Simulation summary

r²SCAN+U predicts that CaLaMnMoO6 in Pc has an occupation n_4d per Mo atom of 3.5, a centroid of the occupied Mo 4d PDOS (E_VBM = 0) of -4.91 eV, an occupation n_2p per O atom of 5.0 and a centroid of the occupied O 2p PDOS (E_VBM = 0) of -3.80 eV.
r²SCAN+rVV10 gives P4/nmm LaOCl(001) on monolayer InSe (remark: this method missed its lab check) an out-of-plane static dielectric constant of the film of 10.5.
r²SCAN+rVV10 predicts that Ba2GaSnP in P21/m has an average volume per atom of 34.4 Å^3/atom.
EAM (force field) gives hcp Fe in P63/mmc ((11-20) biaxial strain, ε = +1.5%) a lowest zone-center optical phonon frequency (negative if imaginary) of 90.14 cm⁻¹.
DFT (r2SCAN) predicts that GaOF in Fddd has an average atomic basin volume of gallium from Bader analysis of 7.1 Å^3, an average atomic basin volume of oxygen from Bader analysis of 11.0 Å^3 and an average atomic basin volume of fluorine from Bader analysis of 11.2 Å^3.
r²SCAN+U gives Mn7W(PO4)12 in P1 a net magnetization of 0.07 μB/atom.
r²SCAN+rVV10 predicts that Nd3AgSiSe7 in P63 (for T = 300 K) has an a-axis lattice thermal conductivity of a single 100 nm grain of 0.97 W/mK, a κ_L along b in a single 100 nm grain of 0.97 W/mK and a c-axis lattice thermal conductivity of a single 100 nm grain of 1.8 W/mK.
r²SCAN+rVV10 predicts that Na2CaPbBr6 in R3 has a principal EFG component V_zz at the Ca site of 0.157 ×10²¹ V/m², an EFG asymmetry parameter η at the Ca site of 0.00, a magnitude of e²qQ/h at the Ca site of 0.155 MHz, a maximum calcium nuclear quadrupole resonance (NQR) frequency of 0.033 MHz, a principal EFG component V_zz at the Pb site of 2.10 ×10²¹ V/m² and an EFG asymmetry parameter η at the Pb site of 0.00.
r²SCAN+U predicts that Lu2CuPo2O6(SO4)2 in P-1 has a closest S–O contact distance of 1.47 Å, a closest Cu–O contact distance of 1.95 Å, a closest Po–O contact distance of 1.99 Å and a closest Lu–O contact distance of 2.18 Å.
DFT (r2SCAN) gives Ta4Ni3Os3Rh2 (010) in Pm (non-spin-polarized) a surface energy σ of 2.76 J/m2.
hybrid DFT (HSE06) gives an As-for-Si substitution in 4H-SiC (remark: shallow levels aren't counted) a charge state stable across the entire band gap of 1 e.
Experimentally, GaN (wurtzite, P63mc) has a refractive index of 2.5 (298 K, near band gap energy) and an electronic permittivity of 5.35 (high-frequency). r²SCAN shifted to the HSE06 gap gives B1 GaN a long-wavelength index of refraction of 2.56, a high-frequency relative permittivity of 6.57, a refractive index at a wavelength of 589 nm of 2.64, a direct absorption onset at α = 1 μm⁻¹ of 4.16 eV, a calculated offset of the absorption onset above the band gap of 2.26 eV and a direct absorption onset at α = 10 μm⁻¹ of 5.07 eV.
r²SCAN+rVV10 gives CdGaAsO in P63mc an enthalpy of formation of -0.82 eV per atom.
DFT (r2SCAN) predicts that PtAsO4 in I41md has a Pt 5d contribution to N(E_F) in states per eV per Pt atom of 0.59, an As 4s contribution to N(E_F) in states per eV per As atom of 0.18, an As 4p contribution to N(E_F) in states per eV per As atom of 0.060 and an O 2p contribution to N(E_F) in states per eV per O atom of 0.12.
r²SCAN+rVV10 gives amorphous Nb2O5–Bi2O3 (73 mol% Nb2O5, 27 mol% Bi2O3) (remark: a learned potential made the glass) an electronic dielectric constant of 4.69 and a static dielectric constant κ of 28.7.
DFT (r2SCAN) gives Hf3ZnC2 in P63/mmc an interband ε_2 at 0.5 eV of 40, an interband ε_2 at 0.75 eV of 42, an interband ε_2 at 1 eV of 41, an interband ε_2 at 1.25 eV of 21, an interband ε_2 at 1.5 eV of 17 and an interband ε_2 at 2 eV of 12.